Simulation summary

crystal & symmetry & case & functional & result \\
\hline
Sr$_{3}$Al$_{2}$As$_{4}$ & C2/c, No. 15 & (100) biaxial strain, ε$_{∥}$ = +1.5%, ε$_{⊥}$ = 0 & PBEsol+D3(BJ) & computed E$_{gap}$ 1.1 eV \\
MgZn3S2Te2 & C2 & - & DFT-r2SCAN & volume per atom 25 A^3/atom \\